Simulation summary

## Cu2As (P4/nmm, #129)
DFT-PBEsol results
conventional cell volume (Z = 2): 82.35 Å³